{"formula": "LiAuS", "sg": "No. 70", "xc": "DFT (PBE)", "conventional cell volume [Å³]": 931.6, "number of atoms in the cell": 48}
{"formula": "Fe2Co6PdPtNi6", "sg": "No. 107", "xc": "EAM (force field)", "volume of the conventional unit cell [Å³]": 367.3, "number of formula units Z": 2}
{"formula": "MgZnCd4Te6", "sg": "No. 8", "xc": "DFT (PBEsol)", "volume of the unit cell (24 atoms) [Å³]": 790.6}
{"formula": "Co2F7", "sg": "No. 15", "xc": "r2SCAN+U", "volume of the unit cell (Z = 4) [Å³]": 439.2}